Computed values

compound & space group & method & result \\
\hline
AgIn8GaAl6O24 & Amm2 & r2SCANh & cell volume 887.2 Å³; number of formula units Z 2 \\
K₄Ag₂SbBi & Amm2, orthorhombic & SevenNet-l3i5 (machine-learned potential) & unit cell volume (16 atoms) 579.4 Å³ \\
Fe₂TeSeS₂ & Pm, monoclinic & PET-OMat-S (machine-learned potential) & cell volume V (6 atoms) 99.98 Å³ \\
LuYOsMg & F-43m & r2SCAN & unit-cell volume (Z = 4) 339.9 Å³; volume per atom 21.24 Å³ \\
LiErS2 & R-3m & PBEsol & cell volume (hexagonal axes) 230.4 Å³; number of atoms in the cell 12 \\
Cu₃Be₈Si & P3m1, trigonal & r2SCAN & unit-cell volume (Z = 1) 108.0 Å³ \\
La4GaSb & C2/c & r2SCAN+SOC & volume of the unit cell (Z = 4) 757.7 Å³ \\
BaPb₇Zn₄S₁₂ & Pm, monoclinic & PBE & unit cell volume (24 atoms) 601.9 Å³ \\
VMo₃Ge₄Si₄ & Imm2, orthorhombic & MACE-MPA-0 (machine-learned potential) & unit cell volume (Z = 2) 340.2 Å³; volume per atom 14.18 Å³ \\
Hf₆CuTe₂ & P6̄2m, hexagonal & PBEsol & conventional cell volume 181.3 Å³; number of formula units Z 1 \\
TiO₂(B) & C2/m, monoclinic & LDA & unit-cell volume (24 atoms) 278.1 Å³ \\
K₃NaBr₄ & Cmmm, orthorhombic & r2SCAN+rVV10 & cell volume V 522.1 Å³; number of atoms in the cell 16 \\
Fr₄HgP₂ & R3̄m, rhombohedral & PET-MAD-S 1.6 (machine-learned potential) & unit-cell volume (hexagonal axes) 947.6 Å³; number of atoms in the cell 21; volume per atom 45.12 Å³ \\
Ca₆PAs₃ & R3̄m, rhombohedral & PET-MAD-S 1.6 (machine-learned potential) & cell volume V (hexagonal axes) 953.7 Å³; number of formula units Z 3 \\
BiNi2MoO4NF2 & Cm & r2SCAN+rVV10 & unit-cell volume (22 atoms) 262.0 Å³ \\
Ba₂MnTeO₆ & Fm3̄m, cubic & r2SCAN & unit-cell volume (40 atoms) 554.8 Å³ \\
Na2AgNbO4 & I-42m & r2SCAN & unit cell volume (Z = 2) 253.9 Å³ \\
rock-salt PbSe & Fm3̄m, cubic & PET-OMAD-S (machine-learned potential) & conventional cell volume 227.5 Å³; number of formula units Z 4 \\
BaTiCuAs₂ & I4̄m2, tetragonal & r2SCAN & unit-cell volume 225.8 Å³; number of atoms in the cell 10 \\
WMoSe₃Te & P3m1, trigonal & rev-vdW-DF2 & unit cell volume 130.2 Å³; number of atoms in the cell 6 \\
NaReN₂ & P6₃/mmc, hexagonal & r2SCAN & unit cell volume 167.0 Å³; number of atoms in the cell 16 \\
TiGaSi & Cmcm, orthorhombic & HSE06 & unit cell volume 178.2 Å³; number of atoms in the cell 12; volume per atom 14.85 Å³ \\
MoP & P6̄m2, hexagonal & PBEsol & unit cell volume (2 atoms) 28.29 Å³ \\
vacancy-ordered double perovskite Rb2TeBr6 & Fm-3m & r2SCAN & conventional cell volume (Z = 4) 1281 Å³ \\
Ti₂Pd₃ & C2/m, monoclinic & r2SCAN & unit cell volume 152.4 Å³; number of formula units Z 2; volume per atom 15.24 Å³ \\
Si2H6ClF & Pc & r2SCAN+rVV10 & conventional cell volume 281.2 Å³; number of atoms in the cell 20 \\
In₅C₃N & P6₃mc, hexagonal & r2SCAN & cell volume 301.0 Å³; number of formula units Z 2 \\
RuNiAl2 & Fm-3m & MACE-MPA-0 (machine-learned potential) & unit cell volume 204.3 Å³; number of formula units Z 4; volume per atom 12.77 Å³ \\
WRu₆Ti₅ & Cmmm, orthorhombic & PET-OMat-S (machine-learned potential) & volume of the unit cell (24 atoms) 352.7 Å³; volume per atom 14.69 Å³ \\
Ba2HgP2 & Cmc21 & PBEsol & unit cell volume (20 atoms) 586.3 Å³; volume per atom 29.32 Å³ \\
HfTi2GeO8 & Imm2 & PBEsol & cell volume 255.9 Å³; number of formula units Z 2; volume per atom 10.66 Å³ \\
CsCrH₃ & P6₃/mmc, hexagonal & r2SCAN & unit cell volume (10 atoms) 184.0 Å³ \\